First-principles data

ordered Rb0.5K2.5Na2Lu7O13 (#6) by r²SCANh → calculated electronic band gap 5.13 eV
AgAuS2 (C2/m) by HSE06 → calculated electronic band gap 0.64 eV